Computed values

rhombohedral AlCr$_{12}$Rh$_{7}$O$_{48}$ in R3, gap: HSE06, wavelength: 589, thickness: 30 by r2SCAN+U with independent particles and HSE06's gap, at long wavelengths => n(0) (IPA) 2.59, static birefringence Δn (IPA) 0.004
orthorhombic germanium monosulfide, gap: HSE06, wavelength: 589, thickness: 500 by r2SCAN+rVV10 with independent particles and HSE06's gap, at long wavelengths => n(0) (IPA) 3.22, static birefringence Δn (IPA) 0.064 [experiment: refractive index 3.267 (at 589 nm)]
monoclinic Ti$_{12}$O$_{23}$(O$_{2}$) in Cm, gap: HSE06, wavelength: 589, thickness: 500 by r2SCAN with independent particles and HSE06's gap, at long wavelengths => n(0) (IPA) 2.22, static birefringence Δn (IPA) 0.071
triclinic K$_{3}$As$_{4}$OBr$_{2}$Cl$_{4}$F$_{7}$ in P1, gap: HSE06, wavelength: 589, thickness: 500 by r2SCAN with independent particles and HSE06's gap, at long wavelengths => n(0) (IPA) 1.64, static birefringence Δn (IPA) 0.298